Task: estimate the DFT-r2SCAN result for Y6ZnAl5 (Cmmm).
Answer: formation energy per atom -0.4 eV/atom